DFT results

compound & symmetry & theory & formation energy per atom [eV/atom] \\
\hline
SnHfLiS$_4$ & Imma & r2SCAN & -1.27 \\